crystal & symmetry & theory & result \\
\hline
La3FeInS7 & P63 & r²SCAN shifted to the HSE06 gap & photon energy hν at the 1 per micron onset of direct absorption 3.57 eV; calculated absorption edge offset above Eg 0.92 eV; photon energy hν at the 10 per micron onset of direct absorption 4.42 eV; direct optical absorption coefficient α at λ = 589 nm 0.00 per μm; ideal solar cell efficiency for a 0.5 μm thick absorber with direct absorption only 1.6 % \\
film of tetragonal Bi₂O₂Te(101) on monoclinic LuTaO₄(010) & - & r²SCAN+rVV10 & work of separation per unit area 0.31 J m-2; shortest interatomic distance across the interface 2.85 Å \\